DFT results

As5LaSi3 in Pnma, no. 62 by r2SCAN+rVV10 → total magnetic moment 0.00 μB per formula unit
Li5Be12Al12 intermetallic in I-43m, no. 217 by r²SCAN → total magnetic moment 0.00 μB per formula unit
Cu12Si (copper silicide) in Im-3, no. 204 by r²SCAN → total magnetic moment 0.00 μB per formula unit
bismuth monotelluride (BiTe) in P-3m1, no. 164 by GGA-PBEsol → total magnetic moment 0.00 μB per formula unit
Cl2GaInO2 in P2/c, no. 13 by r2SCAN+rVV10 → total magnetic moment 0.00 μB per formula unit
Nb4MoSb4 (niobium molybdenum antimonide) in I4/m, no. 87 by r²SCAN → total magnetic moment 0.00 μB per formula unit
Br2CuFV in P2/m, no. 10 by GGA-PBEsol → total magnetic moment 0.00 μB per formula unit
Li3CoMnO5 (lithium cobalt manganese oxide) in C2/m, no. 12 by r2SCAN+U (remark: the magnetic order is undecided) → total magnetic moment 0.00 μB per formula unit
Rh2InPb3 intermetallic in Fmm2, no. 42 by r²SCAN → total magnetic moment 0.00 μB per formula unit
Gd6CrO12 in R-3 by r²SCAN (remark: the magnetic order is undecided) → total magnetic moment 0.00 μB per formula unit
CrFN in Cmmm, no. 65 by HSE (remark: another spin order may be lower) → total magnetic moment 2.00 μB per formula unit
Cu2AuTaTe4 in P-3m1 by r2SCAN+rVV10 → total magnetic moment 0.00 μB per formula unit